Simulation summary

HfSSe (#11), freestanding sheet, 1L nanosheet
functional: PET-OMat-S+D3(BJ) (machine-learned potential)
cleavage energy Ecl: 0.40 J m⁻²